Calculated properties

| Formula | Space group | Method | Result |
|---|---|---|---|
| tetragonal Au2 Ba1 Bi1 Sn1 | No. 119 | r²SCAN+rVV10 | N(E_F) including spin-orbit coupling 0.39 per eV per atom |
| monoclinic N1 Nb3 Ta1 | No. 10 | r2SCAN | N(E_F) including spin-orbit coupling 0.51 per eV per atom; E_coh (SOC) 6.87 eV atom⁻¹ |
| Nb3VSn2C2 | P3m1 | r2SCAN | N(E_F) including spin-orbit coupling 0.52 per eV per atom |
| HfCo2Ir | P4/mmm | r2SCAN | N(E_F) including spin-orbit coupling 0.73 per eV per atom; E_coh (SOC) 5.80 eV atom⁻¹ |
| hexagonal Ni1 Pb3 Y5 | No. 193 | r2SCAN | N(E_F) including spin-orbit coupling 0.75 per eV per atom |
| tetragonal Al1 Au2 Ga3 | No. 115 | r2SCAN | N(E_F) including spin-orbit coupling 0.30 per eV per atom |
| orthorhombic Bi1 Ga2 Sr6 | No. 71 | r2SCAN | N(E_F) including spin-orbit coupling 0.49 per eV per atom |
| Sc3OsC3 | Cmcm | r2SCAN | N(E_F) including spin-orbit coupling 0.53 per eV per atom; E_coh (SOC) 6.67 eV atom⁻¹ |